At the r²SCAN with the RPA's correction level, a neutral vacancy on the Ba sublattice in BaAuGa2Ge (space group I4mm, no. 107) shows a RPA-corrected E_f(VX) for the least electronegative element X of 3.94 eV.